Computed values

## ZnBe2Rh2 (210) (P4/mbm, No. 127)
the study of adsorption in HSE06 (starting from r2SCAN's structures) results
ΔE_H* (HSE06): -0.78 eV
ΔE_ads(CO) at the HSE06 level: -2.007 eV
ΔE_ads(H) − ΔE_ads(CO) (HSE06): 1.22 eV

## ordered Hf0.25Zr0.75 (20-21) (P63/mmc, No. 194)
the study of adsorption in HSE06 (starting from r2SCAN's structures) results
ΔE_H* (HSE06): -1.22 eV

## α-Ti (P63/mmc), (10-11) surface
the study of adsorption in HSE06 (starting from r2SCAN's structures) results
ΔE_H* (HSE06): -1.40 eV
ΔE_ads(OH) at the HSE06 level: -2.808 eV
ΔE_ads(H) − ΔE_ads(OH) (HSE06): 1.40 eV

## CuCoZr2Ge2 (0001) (P3m1, No. 156)
the study of adsorption in HSE06 (starting from r2SCAN's structures) results
ΔE_H* (HSE06): -1.07 eV
ΔE_N* (HSE06): -3.98 eV
E_ads(H) − E_ads(N) (HSE06): 2.92 eV